Calculated properties

We ran the RPA on a second structure type (on r2SCAN's orbitals) on NaRaP (space group P63/mmc) (type: half-Heusler) and found that its RPA relative energy of the half-Heusler phase is 29 meV/atom and its absolute value of the energy difference ΔE with respect to the half-Heusler (C1_b) polymorph in the random-phase approximation is 29 meV/atom.